Crystal & Space group & Theory & Result \\
\hline
intermetallic AlCu & No. 166 & PET-MAD-S 1.6 (machine-learned potential) & unit cell volume (hexagonal axes, Z = 3) 80.23 Å³ \\
intermetallic Hf₂Al & No. 194 & DFT (r2SCAN) & unit cell volume (6 atoms) 118.4 Å³ \\
rubidium potassium sulfide (RbKS₂) & No. 189 & r²SCAN+rVV10 & unit cell volume 382.3 Å³; number of formula units Z 3; volume per atom 31.86 Å³ \\
Ag₆SnO₄(SO₄) & No. 141 & DFT (r2SCAN) & unit cell volume 932.5 Å³; number of formula units Z 4 \\
intermetallic Au₂AgIn & No. 119 & DFT-PBEsol & unit cell volume 142.6 Å³; number of atoms in the cell 8; volume per atom 17.82 Å³ \\
Lu2PbCl2 & R-3m & rVV10 & unit cell volume (hexagonal axes) 414.8 Å³; number of atoms in the cell 15 \\
nickel scandium niobium oxide (Ni₂ScNbO₆) & No. 2 & r²SCAN+U & unit cell volume 868.8 Å³; number of formula units Z 8; volume per atom 10.86 Å³ \\
intermetallic YFe₄Ga₈ & No. 139 & DFT (r2SCAN) & unit cell volume 384.5 Å³; number of atoms in the cell 26 \\